First-principles data

Compound; Space group; Theory; Cell volume [Å³]; Number of formula units Z
Ga3SbSe2Br2; Imm2; r²SCAN+rVV10; 455.7; 2
gallium sesquitelluride; Cc; r2SCAN; 645.8; 4